formula  symmetry  method  unit cell volume [Å³]  number of formula units Z
cubic SrMoO3  Pm-3m  DFT (r2SCAN)  63.35  1